Calculated properties

Compound	Symmetry	Theory	Result
Sn2CoAu	Pmma, No. 51	PBEsol	volume of the unit cell 153.6 Å³; number of formula units Z 2
TaZrB4	P6/mmm, No. 191	r2SCAN	volume of the unit cell (Z = 1) 57.90 Å³
Ba2In2O5	C2/c	r2SCAN	cell volume 596.5 Å³; number of formula units Z 4; volume per atom 16.57 Å³
K2HfMoO6	P4/mmm	PET-OMat-S (machine-learned potential)	unit cell volume (Z = 1) 133.9 Å³; volume per atom 13.39 Å³